Calculated properties

## C12H14Cl2N2Zn [C2/c, #15]
r2SCAN+rVV10 results
nearest neighbours (N–H): 1.02 Å
nearest neighbours (H–C): 1.08 Å
nearest neighbours (C–C): 1.39 Å
nearest neighbours (N–Zn): 2.04 Å
nearest neighbours (Zn–Cl): 2.25 Å

## K3InV2O8 [P-3m1]
r2SCAN results
mean Bader basin volume (K): 18.9 Å³
mean Bader basin volume (In): 11.3 Å³
mean Bader basin volume (V): 7.4 Å³
mean Bader basin volume (O): 16.7 Å³

## amorphous HfZrOx (Hf:Zr = 54:46)
r2SCAN+rVV10 results
remark: a learned potential made the glass
density: 7.57 g/cm³

## cadmium tantalum oxide CdTa2O6 [Imm2, #44]
HSE06 results
density: 8.210 g/cm³
mean distance to the nearest neighbour: 1.978 Å
lattice constant a: 5.596 Å
lattice constant b: 7.661 Å
lattice constant c: 5.381 Å
mean distance from the Cd site to its 5 nearest neighbours: 2.301 Å

## Zr2NiPdCu2In2 [P-4m2, #115]
r2SCAN results
elastic constant (C11): 225 GPa
elastic constant (C12): 74.2 GPa
elastic constant (C13): 124 GPa
elastic constant (C33): 177 GPa
elastic constant (C44): 76.5 GPa
elastic constant (C66): 29.6 GPa

## Ga3N2P [I-4m2, #119], neutral gallium vacancy defect (next to 2 N and 2 P), 30-atom cell
HSE06 results
calculated widest gap near the Fermi level: 0.784 eV
calculated gap between filled and empty levels: 0.000 eV

## Cmc21 Gd3GaO6 (110) with a Pnma YAlO3 (001) overlayer
r2SCAN+rVV10 with HSE06 band edges results
remark: 4f levels left out
valence offset (film less substrate): -0.117 eV
conduction offset (film less substrate): 1.91 eV

## LiV(HPO4)(PO4) [Pc, #7]
Boltzmann equation in r2SCAN+U results
share of the lattice thermal conductivity that is tunnelling between modes at 300 K by the Boltzmann equation in r2SCAN+U: 14.00 %
ratio of the best direction's lattice thermal conductivity to the worst's at 300 K by the Boltzmann equation in r2SCAN+U: 1.45
mean width of the phonons, as a share of their frequency, at 300 K by the Boltzmann equation in r2SCAN+U: 2.40 %

## Cs2GeCl6 [Fm-3m, #225], oxygen at the chlorine position
r2SCAN+rVV10 with HSE06 band edges results
unpaired electrons (charge +1): 0.00
unpaired electrons (charge 0): 1
unpaired electrons (charge -1): 0.00

## iridium palladium silicide Ir3PdSi4 [Pm, #6]
r2SCAN results
bulk modulus: 211 GPa

## Y2GeAs (131) [Cmcm, #63]
r2SCAN results
surface energy: 1.05 J/m²

## Na2CN2 [C2/m]
r2SCAN shifted to the HSE06 gap results
refractive index at long wavelengths: 1.71
electronic permittivity: 2.94
refractive index at 589 nm: 1.75
birefringence at long wavelengths: 0.538
birefringence at 589 nm: 0.580
Abbe number: 33

## La2Pt4ZnAl3 intermetallic [P-4m2, #115]
r2SCAN results
resistivity times mean free path along worst axis: 32.7 ×10⁻¹⁶ Ω m²

## P42/mnm SnO2 (110) on C2/m HgCdO2 (100)
r2SCAN+rVV10 results
work of separation: 0.968 J/m²
shortest distance across: 2.10 Å
interface dipole: 0.720 eV

## amorphous silicon-carbon-nitrogen-hydrogen (14 at.% Si, 62 at.% C, 16 at.% N and 8 at.% H, 2.370 g/cm3)
r2SCAN+rVV10 results
remark: a learned potential made the glass
pressure: 0.2 GPa

## PdFeOTe [P4/nmm, #129]
PBEsol results
lowest optical phonon at the zone centre (negative if imaginary): 35.12 cm⁻¹